DFT results

Cu$_{4}$AuAl in C2/m | r²SCAN | ρλ figure of merit along the worst transport axis 8.52 ×10⁻¹⁶ Ω m²
Hf$_{3}$TiN in Pm$\bar{3}$m | r²SCAN | Drude plasma frequency 2.65 eV | Fermi-surface rms average of v$_{F}$ 2.92 ×10⁵ m/s | product of resistivity and mean free path 21.7 ×10⁻¹⁶ Ω m²
Co$_{8}$Al$_{3}$Si$_{5}$ in P1 | N12 | density of states within about 0.4 eV of the Fermi energy 0.649 states/eV per atom | DOS spin polarization near E$_{F}$ -22.02 % | maximum local spin moment 0.358 Bohr magnetons
non-crystalline SiN$_{0.124}$ (density 2.512 g/cm³) | r2SCAN+rVV10 (remark: a learned potential made the glass) | Cahill-Pohl lower limit to the thermal conductivity at 300 K 1.1 W/m·K | high-temperature limit of the Cahill-Pohl minimum thermal conductivity 1.4 W/m·K | v$_{L}$ 7.99 km/s | transverse speed of sound 4.47 km/s